Computed values

Within PBE0, Fᵢ-Y_{Hf} in baddeleyite-type HfO₂ (remark: Y_Hf–F_i can rearrange into a lower defect; F_i can rearrange into a lower defect) is found to have a binding energy of the complex (Y_{Hf}⁻¹ + Fᵢ⁻¹ → (Y_{Hf}-Fᵢ)⁻², > 0 is attractive) of 0.24 eV.
V_{Ga}-Ca_{Ga} in β-Ga₂O₃ in C2/m was studied in PBE0 (remark: Ca_Ga–v_Ga(+3) can rearrange into a lower defect; the host may rearrange around Ca_Ga–v_Ga(+3); Ca_Ga–v_Ga can rearrange into a lower defect; v_Ga(+2) can rearrange into a lower defect; the host may rearrange around v_Ga(+2); v_Ga can rearrange into a lower defect), where its binding energy of the complex (Ca_{Ga}⁺¹ + v_{Ga}⁺² → (Ca_{Ga}-v_{Ga})⁺³, > 0 is attractive) equals 1.20 eV.
Within HSE06 hybrid DFT, Sn_{Ga}-B_{Ga} in α-GaN is found to have a binding energy of the complex (Fermi energy at the valence band edge, > 0 is attractive) of 0.06 eV, a binding energy of the complex (Fermi energy at mid-gap, > 0 is attractive) of 0.11 eV, a binding energy of the complex (Fermi energy at the conduction band edge, > 0 is attractive) of 0.11 eV and a binding energy of the complex (neutral pair from neutral constituents, > 0 is attractive) of 0.11 eV.